compound & symmetry & method & result \\
\hline
MgPd5Sc6 & Immm & r2SCAN & ΔE_hull 23 meV/atom; E_coh 4.62 eV/atom; total DOS at the Fermi energy 0.68 per eV per atom; unrenormalized Sommerfeld coefficient γ_0 19.3 mJ/(mol K²); mass per unit volume 6.19 g/cm³ \\
IrLa3Zn & Fmmm & r2SCAN & ΔE_hull 59 meV/atom; E_coh 4.57 eV/atom; total DOS at the Fermi energy 0.82 per eV per atom; unrenormalized Sommerfeld coefficient γ_0 9.70 mJ/(mol K²); mass per unit volume 8.36 g/cm³; energy of formation including the spin-orbit interaction -0.481 eV/atom \\